Simulation summary

DFT-r2SCAN run on CoBe (space group Pm-3m) finished: unit-cell volume (Z = 1) = 17.04 Å³
GAM run on HfPo (space group Fm3̄m) finished: cell volume = 223.4 Å³, number of formula units Z = 4
DFT-r2SCAN run on Sr₃InO (space group Pm3̄m) finished: volume of the conventional unit cell (5 atoms) = 141.2 Å³
DFT-r2SCAN run on Sr2Fe3RhSi4 (space group P-4m2) finished: unit-cell volume = 176.2 Å³, number of atoms in the cell = 10, volume per atom = 17.62 Å³
DFT-HSE06 run on NaNb₃O₆ (space group Immm) finished: conventional cell volume (Z = 4) = 473.2 Å³, volume per atom = 11.83 Å³
DFT-PBE run on ZnSiN₂ (space group P3m1) finished: volume of the unit cell = 42.98 Å³, number of formula units Z = 1
MS0 run on Li2BaCdSb2 (space group C2/m) (remark: doubtful: it relaxed to a cell whose proportions differ from the given one's by over 8%) finished: volume of the unit cell = 314.6 Å³, number of atoms in the cell = 12
DFT-PBEsol run on Mg₃HgS₄ (space group Cmmm) finished: unit cell volume = 293.5 Å³, number of formula units Z = 2
r2SCAN+rVV10 run on RbAg₂TeBr₈ (space group P1̄) finished: volume of the conventional unit cell = 376.6 Å³, number of formula units Z = 1, volume per atom = 31.38 Å³
r2SCAN+rVV10 run on CsAgB2Br8 (space group P-3) finished: unit cell volume = 334.7 Å³, number of formula units Z = 1
DFT-r2SCAN run on TaVRu2Sb2 (space group Pm) finished: conventional cell volume = 450.5 Å³, number of atoms in the cell = 24, volume per atom = 18.77 Å³
DFT-r2SCAN run on Mn2Fe3 (space group C2/c) finished: volume of the unit cell (20 atoms) = 265.6 Å³
DFT-r2SCAN run on rock-salt ZrC (space group Fm-3m) finished: cell volume V (8 atoms) = 104.6 Å³, volume per atom = 13.07 Å³
r2SCAN+rVV10 run on RuO3 (space group P21/c) finished: unit-cell volume (Z = 4) = 173.0 Å³
HISS run on NbNi₂Cu (space group P4/mmm) finished: conventional cell volume (Z = 1) = 50.43 Å³
DFT-HSE06 run on HgIn₂SnI₄ (space group C2/m) finished: conventional cell volume = 642.8 Å³, number of formula units Z = 2